Calculated properties

* Cs3Cu2NpCl9 (space group P-3m1): r2SCAN+U+rVV10 formation energy per atom -1.9 eV per atom
* SnMnSb₂O₈ (space group No. 65), neutral Oᵢ, 24-atom cell, from the pure elements: r2SCAN (remark: not the ground state) E_form 2.4 eV
* Sr₂PdSi₂ (strontium palladium silicide) (space group No. 12): r2SCAN interband imaginary permittivity ε″ at 3 eV 8.3, interband imaginary permittivity ε″ at 5 eV 5.8
* Ni6GaSi (space group P4/mmm): r2SCAN+DMFT at 600 K with a fixed double counting relative change in resistivity for a tenfold reduction in the assumed scattering rate 81 %
* Si₃₂Te₆₃Se₅ glass: r2SCAN+rVV10 (remark: a learned potential made the glass; this method failed its lab check; its conductivities tend to be low) Allen–Feldman thermal conductivity κ_AF at T = 100 K 0.106 W/m·K, Allen–Feldman thermal conductivity κ_AF at T = 150 K 0.113 W/m·K, Allen–Feldman thermal conductivity κ_AF at T = 200 K 0.117 W/m·K, Allen–Feldman thermal conductivity κ_AF at T = 250 K 0.119 W/m·K, Allen–Feldman thermal conductivity κ_AF at T = 400 K 0.122 W/m·K, Allen–Feldman thermal conductivity κ_AF at T = 500 K 0.123 W/m·K
* intermetallic Zr₃Co₂Ga₄ (space group No. 174), Mn_Co (next to 3 Ga and 6 Zr), 1 in 6: mBEEF (remark: doubtful: it includes the strain energy of another functional's geometry) substitutional energy 1.2 eV
* 19.2Al₂O₃·38.5SiO₂·33.3MgO·9P₂O₅ glass: r2SCAN+rVV10 (remark: a learned potential made the glass) mass density 2.77 g/cm³
* low-temperature chromium(III) iodide, at 600 K: r2SCAN+U+rVV10 a-axis κ_ph within one 100 nm crystallite 1.3 W/m·K, b-axis κ_ph within one 100 nm crystallite 1.3 W/m·K, lattice contribution to the thermal conductivity along c within one grain of size 100 nm 0.25 W/m·K
* intermetallic La₂Pd₉Sn₄ (space group No. 164): r2SCAN CIELAB lightness L* 74, a* (CIELAB colour) 9, b* value 9, C*_ab 13
* Zr3RhAu2Al3 (space group P-62m): r2SCAN interband imaginary permittivity ε″ at 0.5 eV 40, interband imaginary permittivity ε″ at 0.75 eV 31, interband imaginary permittivity ε″ at 1 eV 32, interband imaginary permittivity ε″ at 1.25 eV 31, interband imaginary permittivity ε″ at 1.5 eV 27, interband imaginary permittivity ε″ at 2 eV 19
* HgFeNpO6 (space group P42nm): r2SCAN+U shifted to the HSE06 gap n(0) 2.55, high-frequency dielectric constant ε_∞ 6.48, RI at 589 nm 2.90, birefringence Δn at long wavelengths 0.019, birefringence value (Δn) at λ = 589 nm 0.069, photon energy at which the direct absorption coefficient reaches 1 μm⁻¹ 2.07 eV
* BiY₄PSe₂ (space group No. 10): r2SCAN+rVV10 computed E_g^SOC 0.00 eV
* CdPb₂S₂Se (space group No. 164): r2SCAN lowest optical-branch frequency at the BZ center (negative for an imaginary mode) 47.37 cm^-1
* C₁₅H₂₁BrO (space group No. 4): r2SCAN+rVV10 V_zz at the O nucleus -17.9 ×10²¹ V/m², oxygen electric field gradient (EFG) asymmetry parameter 0.31, abs(C_Q) for O 11.1 MHz, max. NQR freq. (O) 3.26 MHz, V_zz at the Br nucleus 66.2 ×10²¹ V/m², bromine electric field gradient (EFG) asymmetry parameter 0.01
* Lu₃ScO₆ (lutetium scandium oxide) (space group No. 148), valence-band holes: r2SCAN + spin-orbit coupling (remark: The holes are so heavy that they may hop rather than move in bands, which the calculation assumes) Seebeck coefficient α for a doping density of 1e+18/cm³ at 600 K 824 μV/K, Seebeck coefficient α for a doping density of 1e+19/cm³ at 600 K 626 μV/K, Seebeck coefficient α for a doping density of 1e+20/cm³ at 600 K 428 μV/K, Seebeck coefficient α for a doping density of 1e+21/cm³ at 600 K 232 μV/K
* AuV₂O₆ (gold vanadium oxide) (space group No. 15): r2SCAN+U shifted to the HSE06 gap n(0) 2.73, high-frequency dielectric constant ε_∞ 7.46, birefringence Δn at long wavelengths 1.286, birefringence value (Δn) at λ = 589 nm 2.234, photon energy at which the direct absorption coefficient reaches 1 μm⁻¹ 1.40 eV